Q: What does r2SCAN give for B2 NdHg?
A: The volume of the conventional unit cell (Z = 1) is 55.44 Å³ and the volume per atom is 27.72 Å³.

Task: estimate the PBEsol result for Rh2Cu3 [I4/mmm].
Answer: volume of the unit cell 123.5 Å³, number of atoms in the cell 10 and volume per atom 12.35 Å³

Q: What does r2SCAN+rVV10 give for K2TiS3 [Cmcm]?
A: The unit cell volume (Z = 4) is 622.6 Å³.

Task: estimate the r2SCAN result for LaGaO2 [P21].
Answer: unit cell volume (72 atoms) 1224 Å³